Computed values

crystal	symmetry	method	onset of direct absorption at 1 per μm [eV]	calculated onset above band gap [eV]	onset of direct absorption at 10 per μm [eV]	direct absorption at 589 nm [per μm]	efficiency of an ideal solar cell 0.5 μm thick by direct absorption [%]
AlFeLiH6	P63	r²SCAN shifted to the HSE06 gap	3.77	0.27	4.44	0.00	0.6
KH2F8As	C2/m	r²SCAN shifted to the HSE06 gap	8.73	0.43	9.05	0.00	0.0